PET-OMat-S (machine-learned potential) run on AgGaGeSe4 (I-4) finished: lowest optical phonon at the zone centre (negative if imaginary) = 45.89 cm⁻¹, mean lattice thermal conductivity at 300 K = 2.135 W/(m K), lattice thermal conductivity across the c axis at 300 K = 2.035 W/(m K), lattice thermal conductivity along the c axis at 300 K = 2.333 W/(m K), mean lattice thermal conductivity at 300 K with a single isotope of each element = 2.150 W/(m K)
GGA-PBEsol run on TaWTiRu (F-43m), keeping the TaWMoRu lattice finished: lowest optical phonon at the zone centre (negative if imaginary) = 156.0 cm⁻¹